Mg₃PuZr₂N₆ in C2/m, #12 by r2SCAN meta-GGA → electron density-of-states effective mass 3.7 m_e, conduction band effective density of states N_c at room temperature 1.8e+20 cm^-3, splitting between the lowest CB and the next like-spin CB 0.11 eV, opposite-spin CB edge relative to the overall CB minimum 0.21 eV, effective mass of a hole (m*_h) 1.5 m_e, hole density-of-states effective mass 3.6 m_e
Sr4WN4Cl2 in P21/m by r2SCAN meta-GGA → electron density-of-states effective mass 0.55 m_e, conduction band effective density of states N_c at room temperature 1e+19 cm^-3, energy separation to the next conduction band 0.58 eV, effective mass of a hole (m*_h) 2.3 m_e, hole density-of-states effective mass 4.2 m_e, effective valence band density of states (300 K) 2.1e+20 cm^-3
K3Sc3HfSe8 in R-3m by r2SCAN+rVV10 → electron density-of-states effective mass 0.76 m_e, conduction band effective density of states N_c at room temperature 1.7e+19 cm^-3, energy separation to the next conduction band 0.11 eV, effective mass of a hole (m*_h) 0.56 m_e, hole density-of-states effective mass 1.4 m_e, effective valence band density of states (300 K) 4.3e+19 cm^-3
Cu₅Sc₅O₁₃ in P1, #1 by r2SCAN meta-GGA → electron density-of-states effective mass 3.8 m_e, conduction band effective density of states N_c at room temperature 1.9e+20 cm^-3, splitting between the lowest CB and the next like-spin CB 0.06 eV, opposite-spin CB edge relative to the overall CB minimum 0.10 eV, effective mass of a hole (m*_h) 3.1 m_e, hole density-of-states effective mass 1.8 m_e
T1-phase NaNbO3 in Cmcm by r2SCAN meta-GGA → electron density-of-states effective mass 1.6 m_e, conduction band effective density of states N_c at room temperature 4.9e+19 cm^-3, energy separation to the next conduction band 0.01 eV, effective mass of a hole (m*_h) 1.9 m_e, hole density-of-states effective mass 4.4 m_e, effective valence band density of states (300 K) 2.3e+20 cm^-3
Li₂PdI₆ in P-31m, #162 by r2SCAN+rVV10 → electron density-of-states effective mass 8.5 m_e, conduction band effective density of states N_c at room temperature 6.3e+20 cm^-3, energy separation to the next conduction band 0.00 eV, effective mass of a hole (m*_h) 1.7 m_e, hole density-of-states effective mass 3.3 m_e, effective valence band density of states (300 K) 1.5e+20 cm^-3
BaGe(AsO4)2 in C2/m by r2SCAN meta-GGA → electron density-of-states effective mass 0.48 m_e, conduction band effective density of states N_c at room temperature 8.3e+18 cm^-3, energy separation to the next conduction band 1.97 eV, effective mass of a hole (m*_h) 2.6 m_e, hole density-of-states effective mass 5.1 m_e, effective valence band density of states (300 K) 2.9e+20 cm^-3
RbKMnCl₄ in P2₁/m, #11 by r2SCAN+U+rVV10 → electron density-of-states effective mass 0.56 m_e, conduction band effective density of states N_c at room temperature 1.1e+19 cm^-3, splitting between the lowest CB and the next like-spin CB 0.20 eV, effective mass of a hole (m*_h) 2.3 m_e, hole density-of-states effective mass 8.2 m_e, effective valence band density of states (300 K) 5.9e+20 cm^-3
Ba8As4OF2 in I4/mmm by r2SCAN+rVV10 → electron density-of-states effective mass 0.94 m_e, conduction band effective density of states N_c at room temperature 2.3e+19 cm^-3, energy separation to the next conduction band 0.23 eV, effective mass of a hole (m*_h) 0.53 m_e, hole density-of-states effective mass 1.1 m_e, effective valence band density of states (300 K) 2.8e+19 cm^-3
bismuth orthoniobate in P-1, #2 by r2SCAN meta-GGA → electron density-of-states effective mass 1.7 m_e, conduction band effective density of states N_c at room temperature 5.7e+19 cm^-3, energy separation to the next conduction band 0.03 eV, effective mass of a hole (m*_h) 1.7 m_e, hole density-of-states effective mass 3.1 m_e, effective valence band density of states (300 K) 1.4e+20 cm^-3
AgBS₂ in P2₁, #4 by r2SCAN meta-GGA → electron density-of-states effective mass 4.1 m_e, conduction band effective density of states N_c at room temperature 2.1e+20 cm^-3, energy separation to the next conduction band 0.45 eV, effective mass of a hole (m*_h) 1.8 m_e, hole density-of-states effective mass 3.5 m_e, effective valence band density of states (300 K) 1.6e+20 cm^-3
LiCuHfSeS₂ in Cmcm, #63 by r2SCAN meta-GGA → electron density-of-states effective mass 0.99 m_e, conduction band effective density of states N_c at room temperature 2.5e+19 cm^-3, energy separation to the next conduction band 0.00 eV, effective mass of a hole (m*_h) 0.51 m_e, hole density-of-states effective mass 1.0 m_e, effective valence band density of states (300 K) 2.5e+19 cm^-3
Cs₂GdErTe₄ in P-3m1, #164 by r2SCAN+rVV10 → electron density-of-states effective mass 0.97 m_e, conduction band effective density of states N_c at room temperature 2.4e+19 cm^-3, splitting between the lowest CB and the next like-spin CB 0.02 eV, effective mass of a hole (m*_h) 0.68 m_e, hole density-of-states effective mass 2.0 m_e, effective valence band density of states (300 K) 7.3e+19 cm^-3
C₂₈H₂₀CoN₈O₁₂ in C2, #5 by r2SCAN+rVV10 → electron density-of-states effective mass 9.7 m_e, conduction band effective density of states N_c at room temperature 7.6e+20 cm^-3, splitting between the lowest CB and the next like-spin CB 0.00 eV, opposite-spin CB edge relative to the overall CB minimum 0.01 eV, hole density-of-states effective mass 13 m_e, effective valence band density of states (300 K) 1.2e+21 cm^-3
dilead trioxide in Pmn2₁, #31 by r2SCAN meta-GGA → electron density-of-states effective mass 0.28 m_e, conduction band effective density of states N_c at room temperature 3.7e+18 cm^-3, energy separation to the next conduction band 1.84 eV, effective mass of a hole (m*_h) 1.3 m_e, hole density-of-states effective mass 4.0 m_e, effective valence band density of states (300 K) 2e+20 cm^-3
Al₂Te₅ in I4/m, #87 by r2SCAN+rVV10 → electron density-of-states effective mass 1.8 m_e, conduction band effective density of states N_c at room temperature 6e+19 cm^-3, energy separation to the next conduction band 0.00 eV, effective mass of a hole (m*_h) 0.62 m_e, hole density-of-states effective mass 3.6 m_e, effective valence band density of states (300 K) 1.7e+20 cm^-3
Rb₃La₂BiSe₆ in C2/m, #12 by r2SCAN+rVV10 → electron density-of-states effective mass 2.2 m_e, conduction band effective density of states N_c at room temperature 8.3e+19 cm^-3, energy separation to the next conduction band 0.09 eV, effective mass of a hole (m*_h) 2.3 m_e, hole density-of-states effective mass 6.8 m_e, effective valence band density of states (300 K) 4.5e+20 cm^-3
TlFe2PdBr8 in Cm by r2SCAN+U+rVV10 → electron density-of-states effective mass 2.6 m_e, conduction band effective density of states N_c at room temperature 1.1e+20 cm^-3, splitting between the lowest CB and the next like-spin CB 0.28 eV, opposite-spin CB edge relative to the overall CB minimum 0.18 eV, effective mass of a hole (m*_h) 2.7 m_e, hole density-of-states effective mass 2.4 m_e
Fr₂KH₃ in Immm, #71 by r2SCAN+rVV10 → electron density-of-states effective mass 0.75 m_e, conduction band effective density of states N_c at room temperature 1.6e+19 cm^-3, energy separation to the next conduction band 0.69 eV, effective mass of a hole (m*_h) 0.86 m_e, hole density-of-states effective mass 1.4 m_e, effective valence band density of states (300 K) 4.3e+19 cm^-3
BaSrLaBiO₆ in Pc, #7 by r2SCAN meta-GGA → electron density-of-states effective mass 1.3 m_e, conduction band effective density of states N_c at room temperature 3.9e+19 cm^-3, energy separation to the next conduction band 0.00 eV, effective mass of a hole (m*_h) 6.5 m_e, hole density-of-states effective mass 8.8 m_e, effective valence band density of states (300 K) 6.5e+20 cm^-3
CsLi(NH₂)₂ in P6₂22, #180 by r2SCAN meta-GGA → electron density-of-states effective mass 0.47 m_e, conduction band effective density of states N_c at room temperature 8.2e+18 cm^-3, energy separation to the next conduction band 1.31 eV, effective mass of a hole (m*_h) 7.7 m_e, hole density-of-states effective mass 14 m_e, effective valence band density of states (300 K) 1.3e+21 cm^-3
Y₃PS₆ in Cmc2₁, #36 by r2SCAN meta-GGA → electron density-of-states effective mass 1.2 m_e, conduction band effective density of states N_c at room temperature 3.4e+19 cm^-3, energy separation to the next conduction band 0.18 eV, effective mass of a hole (m*_h) 1.3 m_e, hole density-of-states effective mass 3.0 m_e, effective valence band density of states (300 K) 1.3e+20 cm^-3
KGdP4O12 in P21 by r2SCAN meta-GGA → electron density-of-states effective mass 47 m_e, conduction band effective density of states N_c at room temperature 8e+21 cm^-3, splitting between the lowest CB and the next like-spin CB 0.00 eV, opposite-spin CB edge relative to the overall CB minimum 1.16 eV, effective mass of a hole (m*_h) 5.9 m_e, hole density-of-states effective mass 7.4 m_e
Ba₂HoPaSb₄ in P2/m, #10 by r2SCAN+rVV10 → electron density-of-states effective mass 0.51 m_e, conduction band effective density of states N_c at room temperature 9.3e+18 cm^-3, energy separation to the next conduction band 0.03 eV, effective mass of a hole (m*_h) 0.38 m_e, hole density-of-states effective mass 0.52 m_e, effective valence band density of states (300 K) 9.4e+18 cm^-3
La₂CoCrO₆ in P2₁/c, #14 by r2SCAN+U → electron density-of-states effective mass 4.4 m_e, conduction band effective density of states N_c at room temperature 2.3e+20 cm^-3, splitting between the lowest CB and the next like-spin CB 0.00 eV, opposite-spin CB edge relative to the overall CB minimum 0.26 eV, effective mass of a hole (m*_h) 4.3 m_e, hole density-of-states effective mass 2.9 m_e
W2OF8 in P2/c by r2SCAN+U+rVV10 → electron density-of-states effective mass 22 m_e, conduction band effective density of states N_c at room temperature 2.7e+21 cm^-3, splitting between the lowest CB and the next like-spin CB 0.00 eV, hole density-of-states effective mass 22 m_e, effective valence band density of states (300 K) 2.5e+21 cm^-3, energy offset ΔE to the next same-spin valence band 0.00 eV
SrYbI₂F₂ in P4mm, #99 by r2SCAN+rVV10 → electron density-of-states effective mass 0.38 m_e, conduction band effective density of states N_c at room temperature 5.9e+18 cm^-3, energy separation to the next conduction band 0.27 eV, energy separation ΔE to the next valence band 0.00 eV
RhSi₃As₂ in P1, #1 by r2SCAN meta-GGA → electron density-of-states effective mass 0.50 m_e, conduction band effective density of states N_c at room temperature 8.8e+18 cm^-3, energy separation to the next conduction band 0.48 eV, effective mass of a hole (m*_h) 0.52 m_e, hole density-of-states effective mass 0.85 m_e, effective valence band density of states (300 K) 2e+19 cm^-3
Rb3CeSm3S8 in R-3m by r2SCAN+rVV10 → electron density-of-states effective mass 30 m_e, conduction band effective density of states N_c at room temperature 4.1e+21 cm^-3, energy separation to the next conduction band 0.16 eV, effective mass of a hole (m*_h) 1.4 m_e, hole density-of-states effective mass 3.1 m_e, effective valence band density of states (300 K) 1.4e+20 cm^-3
La₂NICl₂ in C2/m, #12 by r2SCAN+rVV10 → electron density-of-states effective mass 3.6 m_e, conduction band effective density of states N_c at room temperature 1.7e+20 cm^-3, energy separation to the next conduction band 1.14 eV, effective mass of a hole (m*_h) 2.4 m_e, hole density-of-states effective mass 6.4 m_e, effective valence band density of states (300 K) 4.1e+20 cm^-3
Na₃I₂Cl in Immm, #71 by r2SCAN+rVV10 → electron density-of-states effective mass 0.32 m_e, conduction band effective density of states N_c at room temperature 4.5e+18 cm^-3, energy separation to the next conduction band 1.85 eV, effective mass of a hole (m*_h) 1.1 m_e, hole density-of-states effective mass 2.4 m_e, effective valence band density of states (300 K) 9.6e+19 cm^-3
Na₃Y₂RhO₆ in C2/m, #12 by r2SCAN meta-GGA → electron density-of-states effective mass 4.2 m_e, conduction band effective density of states N_c at room temperature 2.1e+20 cm^-3, energy separation to the next conduction band 0.06 eV, effective mass of a hole (m*_h) 6.7 m_e, hole density-of-states effective mass 15 m_e, effective valence band density of states (300 K) 1.4e+21 cm^-3